Simulation summary

With r2SCAN, we obtain for Ag3AuZr4 in P4mm an energy above hull of 0.0 meV/atom, a cohesive energy of 4.60 eV/atom, a states at Fermi level of 0.55 per eV per atom, an unenhanced Sommerfeld coefficient of 10.32 mJ/(mol K²), a density of 9.21 g/cm³ and a formation energy with spin-orbit coupling of -0.257 eV/atom. Calculations on Al16Fe7Ti6 in Fm-3m with r2SCAN yield an energy above hull of 51 meV/atom, a cohesive energy of 4.41 eV/atom, a states at Fermi level of 0.46 per eV per atom, an unenhanced Sommerfeld coefficient of 31.6 mJ/(mol K²) and a density of 4.42 g/cm³. Calculations on Rh2TiGa in Fm-3m with r2SCAN yield an energy above hull of 36 meV/atom, a cohesive energy of 5.52 eV/atom, a states at Fermi level of 0.73 per eV per atom, an unenhanced Sommerfeld coefficient of 6.84 mJ/(mol K²) and a density of 9.56 g/cm³. Calculations on Lu2Nb2O7 in Fd-3m with r2SCAN yield an energy above hull of 89 meV/atom, a cohesive energy of 7.02 eV/atom, a states at Fermi level of 0.03 per eV per atom, an unenhanced Sommerfeld coefficient of 0.9 mJ/(mol K²) and a density of 8.10 g/cm³. With r2SCAN, we obtain for Au5Mg6Zn in Immm an energy above hull of 11 meV/atom, a cohesive energy of 2.94 eV/atom, a states at Fermi level of 0.27 per eV per atom, an unenhanced Sommerfeld coefficient of 7.7 mJ/(mol K²), a density of 9.48 g/cm³ and a formation energy with spin-orbit coupling of -0.541 eV/atom. Calculations on C3Ga3Mo2Y4 in C2/c with r2SCAN yield an energy above hull of 32 meV/atom, a cohesive energy of 5.47 eV/atom, a states at Fermi level of 0.44 per eV per atom, an unenhanced Sommerfeld coefficient of 12.4 mJ/(mol K²) and a density of 6.32 g/cm³. Calculations on AgNi12Sb3 in P4/mmm with r2SCAN yield an energy above hull of 84 meV/atom, a cohesive energy of 4.16 eV/atom, a states at Fermi level of 0.49 per eV per atom, an unenhanced Sommerfeld coefficient of 18.7 mJ/(mol K²), a density of 9.80 g/cm³ and a formation energy with spin-orbit coupling of -0.009 eV/atom. With r2SCAN, we obtain for ordered Ba0.375Ca0.625 in R-3m an energy above hull of 36 meV/atom, a states at Fermi level of 0.84 per eV per atom, an unenhanced Sommerfeld coefficient of 1.98 mJ/(mol K²) and a density of 2.51 g/cm³.